thortveitite-type Mn2P2O7 by r2SCAN+U -> stiffness coefficient c11 229 GPa, stiffness coefficient c12 66.5 GPa, stiffness coefficient c13 89.2 GPa, stiffness coefficient c22 191 GPa, stiffness coefficient c23 115 GPa, stiffness coefficient c33 183 GPa